First-principles data

crystal; symmetry; system; functional; remark; result; measured
Mo6Co7; #166; at T = 300 K; r2SCAN; "metallic, and in good metals electrons carry most of the heat; the lattice part leaves out scattering by electrons, so may be too high"; "κ_lat (a axis) 12 W m⁻¹ K⁻¹; b-axis lattice thermal conductivity 12 W m⁻¹ K⁻¹; lattice thermal conductivity κl in the c direction 10 W m⁻¹ K⁻¹"; -
Na3H2Cl; #164; -; r2SCAN; -; "magnitude of CQ(Cl) 7.24 MHz; Cl NQR frequency ν_NQR (highest line) 3.62 MHz"; -
Ge(SO4)2 (germanium(IV) sulfate); #15; -; r2SCAN+rVV10 and r2SCAN; -; "most intense Raman peak 322 1/cm; percent area of the most intense Raman band 26; scattering efficiency of the strongest Raman line 100 ×10⁻⁹ per cm per sr; total Raman efficiency S_tot 380 ×10⁻⁹ per cm per sr; mean ε∞ 2.50"; -
AuS2Cl2; P-1; -; r2SCAN+rVV10; -; volume per atom 25.2 A^3/atom; -
crystalline Hf3TiC4 electrode on a-Al2O3, interfacial oxygen 7 nm⁻²; -; -; r2SCAN with HSE06 band edges; "a learned potential made the glass; doubtful"; hole barrier height 3.952 eV; -
BaNiP; #64; -; r2SCAN; -; computed Eg 0.00 eV; -
Ca3Ni2Si3; #63; -; r2SCAN; -; "closest Ni–Si contact distance 2.30 Å; closest Ca–Si contact distance 2.93 Å"; -
SbAsSe3; #11; -; HSE06; -; computed monolayer band gap 1.02 eV; -
Ca8P5Cl; I-4; at 600 K; r2SCAN; -; "median free path of the heat carriers 4.7 nm; v_median of heat-carrying phonons 2.9 km s⁻¹; median lifetime of the phonons responsible for heat conduction 1.5 ps"; -
LaAg2Ga2; #139; -; r2SCAN; -; "colour parameter L* 78; a* (CIELAB colour) -1; color parameter b* 6; C* value in CIELAB color space 6"; -
CIPS (CIPS); -; -; r2SCAN+rVV10 shifted to the HSE06 gap; -; "computed onset energy in excess of the band gap Eg 0.11 eV; threshold energy for direct absorption of 10 per micrometer 3.54 eV; α_direct at λ = 589 nm 0.00 per μm; theoretical maximum power conversion efficiency of a 0.5 μm thick solar cell from direct absorption 6.9 %"; -
BiO(IO3); Pca21; on the r2SCAN+rVV10 structure; CAM-B3LYP; -; computed Eg 6.45 eV; optical gap 3.27 eV (indirect, hydrothermal photocatalyst powder, UV-vis diffuse reflectance Tauc)
UO3; P212121; (100) surface, 10.4 Å film; r2SCAN; -; E_vac − E_CBM 5.26 eV; -
Pd4Au3In2; C2/m; (100) surface, 8.3 Å film; r2SCAN; -; "average nearest-neighbor distance ⟨dNN⟩ 2.744 Å; film thickness measured between the outermost atomic centers 6.860 Å; shortest nearest-neighbor distance 2.666 Å"; -
Sr(OH)I·4H2O; P-1; -; r2SCAN+rVV10; -; "mean Bader atomic volume of strontium 16.7 Å³; mean Bader atomic volume of oxygen 16.5 Å³; mean Bader atomic volume of hydrogen 2.2 Å³; mean Bader atomic volume of iodine 51.6 Å³"; -
BaInVF6; #156; -; r2SCAN+U; -; "one-dimensional rms displacement of Ba atoms at 298 K 0.120 Å; one-dimensional rms displacement of In atoms at 298 K 0.168 Å; one-dimensional rms displacement of V atoms at 298 K 0.098 Å; one-dimensional rms displacement of F atoms at 298 K 0.145 Å"; -
Sr2MgCu; #99; using the Sr2MgAg cell parameters; r2SCAN; doubtful; average Fermi velocity 4.920 10⁵ m/s; -
Ba3Pt2Zn4; #12; -; r2SCAN; -; bulk resistivity times mean free path along the axis where the product is largest 33.9 ×10⁻¹⁶ Ω m²; -
KNa2O(OH); I4mm; H vacancy, in the growth that favours it most; r2SCAN with HSE06 band edges; further charges may be stable; formation energy with the Fermi level at midgap 0.14 eV; -
Ni2Ga2Ge; #164; -; r2SCAN; -; "reflectance (λ = 450 nm) 49 %; reflectance (λ = 550 nm) 52 %; reflectance (λ = 633 nm) 56 %; reflectance (λ = 650 nm) 57 %"; -
K3GaS3; #14; -; r2SCAN+rVV10; -; C46 -4.3 GPa; -
SrMg30CrO32; #123; -; r2SCAN+U shifted to the HSE06 gap; -; "computed onset energy in excess of the band gap Eg 3.96 eV; threshold energy for direct absorption of 10 per micrometer 6.91 eV; α_direct at λ = 589 nm 0.00 per μm; theoretical maximum power conversion efficiency of a 0.5 μm thick solar cell from direct absorption 0.5 %"; -
Mg8ZnN6; #193; (11-20) face; r2SCAN; -; surface IP 3.35 eV; -
Yb3Pt4; #148; -; r2SCAN; -; modulus of the Yb atomic spin moment with SO coupling 0.36 μB; -
K3Sr2NpO6; #12; -; r2SCAN; -; total magnetic moment per atom 0.17 μB/atom; -
TaCr2/ZnTe(001) interface; -; -; r2SCAN; -; interface energy 1.27 J/m²; -
Cd2HgSeTe2; #44; -; PET-OMAD-S (machine-learned potential); without LO-TO splitting; maximum zone-center phonon frequency (no LO-TO splitting) 169 1/cm; -
Ce2W3O12; C2/c; -; HSE06; -; computed smallest valence-to-conduction band separation at the same k-point 3.07 eV; -
Ta2Nb2GeSi; #99; using the Ta2Zr2GeSi cell parameters; vdW-DF3-opt1; -; near-Fermi-level density of states (DOS, window half-width ≈ 0.2 eV) 0.551 states/eV per atom; -
glaserite-type K3YV2O8; -; valence-band holes; r2SCAN+SOC; -; "Seebeck coefficient S at T = 600 K and doping concentration 1e+18 cm⁻³ 823 uV/K; Seebeck coefficient S at T = 600 K and doping concentration 1e+19 cm⁻³ 624 uV/K; Seebeck coefficient S at T = 600 K and doping concentration 1e+20 cm⁻³ 426 uV/K; Seebeck coefficient S at T = 600 K and doping concentration 1e+21 cm⁻³ 227 uV/K"; -
CaRh2Zn4; #136; -; r2SCAN; -; "reflectance (λ = 450 nm) 53 %; reflectance (λ = 550 nm) 59 %; reflectance (λ = 633 nm) 61 %; reflectance (λ = 650 nm) 61 %"; -
Ag4Zn2Si2Se3S5; #1; +4.5% uniaxial strain parallel to [100]; r2SCAN0; -; computed Eg 3.31 eV; -